First-principles data

Crystal  Space group  Case  Theory  Remark  Magnetic moment [μ_B/atom]
ZnMnCr<sub>4</sub>Te<sub>8</sub>  F-43m, no. 216  -  r2SCAN+rVV10  -  1.21
K<sub>8</sub>Li<sub>8</sub>Pb<sub>7</sub>TiF<sub>48</sub>  P312, no. 149  -  PBE0  -  0.00
HfNi<sub>6</sub>Zn  P-6m2, no. 187  -  r²SCAN  -  0.10
Ni<sub>8</sub>Rh<sub>3</sub>  C2/m, no. 12  -  r²SCAN  -  0.84
TaV<sub>2</sub>C<sub>3</sub>  P-6m2, no. 187  -  r²SCAN  -  0.38
Pd8Ni3Pt  P1  +1.6% uniaxial strain along [100], other dimensions held  r²SCAN  -  0.49
Na3Np2TcN6  C2/m  -  r²SCAN  -  0.00
MnSc2AlO6  P-6m2  -  r²SCAN  the magnetic order is undecided  0.00